FeMn₃Mo₂ (space group P6₃/mmc, no. 194) was studied in r2SCAN, where its Mo 4d partial density of states at the Fermi level per eV per Mo atom equals 0.68, its Mn 3d partial density of states at the Fermi level per eV per Mn atom equals 0.70 and its Fe 3d partial density of states at the Fermi level per eV per Fe atom equals 0.64. CuHf₆Sn₂ (space group P-62m, no. 189) was studied in r2SCAN, where its Hf 5d partial density of states at the Fermi level per eV per Hf atom equals 0.88, its Cu 3d partial density of states at the Fermi level per eV per Cu atom equals 0.16, its Sn 5s partial density of states at the Fermi level per eV per Sn atom equals 0.007 and its Sn 5p partial density of states at the Fermi level per eV per Sn atom equals 0.17. GaSiSr₂ (space group P2₁/m, no. 11) was studied in r2SCAN, where its Sr 4d partial density of states at the Fermi level per eV per Sr atom equals 0.47, its Ga 4s partial density of states at the Fermi level per eV per Ga atom equals 0.010, its Ga 4p partial density of states at the Fermi level per eV per Ga atom equals 0.73 and its Si 3p partial density of states at the Fermi level per eV per Si atom equals 0.29. Within r2SCAN, ordered Rh₂As₀.₈P₀.₂ (space group R-3m, no. 166) is found to have a Rh 4d partial density of states at the Fermi level per eV per Rh atom of 0.39, an As 4s partial density of states at the Fermi level per eV per As atom of 0.035, an As 4p partial density of states at the Fermi level per eV per As atom of 0.14 and a P 3p partial density of states at the Fermi level per eV per P atom of 0.14. Al₂Au₉Ca₃ (space group Immm, no. 71) was studied in r2SCAN, where its Ca 3d partial density of states at the Fermi level per eV per Ca atom equals 0.25, its Au 5d partial density of states at the Fermi level per eV per Au atom equals 0.061 and its Al 3p partial density of states at the Fermi level per eV per Al atom equals 0.43. Al₈MnRh₂ (space group Immm, no. 71) was studied in r2SCAN, where its Mn 3d partial density of states at the Fermi level per eV per Mn atom equals 0.32, its Rh 4d partial density of states at the Fermi level per eV per Rh atom equals 0.22 and its Al 3p partial density of states at the Fermi level per eV per Al atom equals 0.15. Within r2SCAN, HfZrBiAs (space group P-3m1) is found to have a Hf 5d partial density of states at the Fermi level per eV per Hf atom of 0.49, a Zr 4d partial density of states at the Fermi level per eV per Zr atom of 0.43, a Bi 6s partial density of states at the Fermi level per eV per Bi atom of 0.005, a Bi 6p partial density of states at the Fermi level per eV per Bi atom of 0.038, an As 4s partial density of states at the Fermi level per eV per As atom of 0.001 and an As 4p partial density of states at the Fermi level per eV per As atom of 0.020. CoGa₅Ti (space group P4/mmm, no. 123) was studied in r2SCAN, where its Ti 3d partial density of states at the Fermi level per eV per Ti atom equals 0.97, its Co 3d partial density of states at the Fermi level per eV per Co atom equals 0.53, its Ga 4s partial density of states at the Fermi level per eV per Ga atom equals 0.033 and its Ga 4p partial density of states at the Fermi level per eV per Ga atom equals 0.14. C₂Ti₃ (space group C2/m, no. 12) was studied in r2SCAN, where its Ti 3d partial density of states at the Fermi level per eV per Ti atom equals 0.63 and its C 2p partial density of states at the Fermi level per eV per C atom equals 0.057. CuIn₄PdSr₂ (space group Amm2, no. 38) was studied in r2SCAN, where its Sr 4d partial density of states at the Fermi level per eV per Sr atom equals 0.36, its Pd 4d partial density of states at the Fermi level per eV per Pd atom equals 0.14, its Cu 3d partial density of states at the Fermi level per eV per Cu atom equals 0.076, its In 5s partial density of states at the Fermi level per eV per In atom equals 0.072 and its In 5p partial density of states at the Fermi level per eV per In atom equals 0.41. Ga₅PtZr (space group P4/mmm, no. 123) was studied in r2SCAN, where its Zr 4d partial density of states at the Fermi level per eV per Zr atom equals 0.68, its Pt 5d partial density of states at the Fermi level per eV per Pt atom equals 0.17, its Ga 4s partial density of states at the Fermi level per eV per Ga atom equals 0.097 and its Ga 4p partial density of states at the Fermi level per eV per Ga atom equals 0.22. YZrAu6 (space group Pmm2) was studied in r2SCAN, where its Y 4d partial density of states at the Fermi level per eV per Y atom equals 0.46, its Zr 4d partial density of states at the Fermi level per eV per Zr atom equals 1.14 and its Au 5d partial density of states at the Fermi level per eV per Au atom equals 0.062. Within r2SCAN, DyGa₄Ni (space group Cmcm, no. 63) is found to have a Dy 5d partial density of states at the Fermi level per eV per Dy atom of 0.42, a Ni 3d partial density of states at the Fermi level per eV per Ni atom of 0.30, a Ga 4s partial density of states at the Fermi level per eV per Ga atom of 0.048 and a Ga 4p partial density of states at the Fermi level per eV per Ga atom of 0.20. Within r2SCAN, La₂Zn (space group C2/m, no. 12) is found to have a La 5d partial density of states at the Fermi level per eV per La atom of 1.02, a La 4f partial density of states at the Fermi level per eV per La atom of 0.11 and a Zn 3d partial density of states at the Fermi level per eV per Zn atom of 0.012. MoW₆ (space group R-3, no. 148) was studied in r2SCAN, where its W 5d partial density of states at the Fermi level per eV per W atom equals 0.33 and its Mo 4d partial density of states at the Fermi level per eV per Mo atom equals 0.42. AgAl₅Ga₈ (space group I-4, no. 82) was studied in r2SCAN, where its Ag 4d partial density of states at the Fermi level per eV per Ag atom equals 0.055, its Ga 4s partial density of states at the Fermi level per eV per Ga atom equals 0.13, its Ga 4p partial density of states at the Fermi level per eV per Ga atom equals 0.22 and its Al 3p partial density of states at the Fermi level per eV per Al atom equals 0.25.